* ScZn₃AlO₆ [No. 160], under 4.5 GPa: DFT (PBEsol) hole effective mass (harmonic mean over directions) 1.105 m_0
* SnSi₂O₆ [No. 21], (001) biaxial strain, ε = +1.2%: DFT (PBEsol) (remark: doubtful) hole effective mass (harmonic mean over directions) 2.021 m_0
* lanthanum pyrosilicate [No. 227]: optPBE-vdW (remark: doubtful) hole effective mass (harmonic mean over directions) 0.836 m_0
* Pt₄AsP₆N [No. 1]: LAK (remark: doubtful) hole effective mass (harmonic mean over directions) 0.261 m_0